First-principles data

PbPo (110) surface (Fm3̄m, no. 225) by the study of adsorption in HSE06 (starting from r2SCAN+rVV10's structures) => adsorption energy of O by HSE06 2.12 eV, adsorption energy of S by HSE06 0.86 eV, adsorption energy of O less that of S by HSE06 1.25 eV